Calculated properties

Ru5CuGa4 (P4/mmm, tetragonal) was studied in PET-OMat-S (machine-learned potential), where its unit cell volume (10 atoms) equals 137.3 Å³.
Sr2Al9 (R-3c, rhombohedral) was studied in r2SCAN, where its unit cell volume (hexagonal axes) equals 1444 Å³, its number of formula units Z equals 6 and its volume per atom equals 21.88 Å³.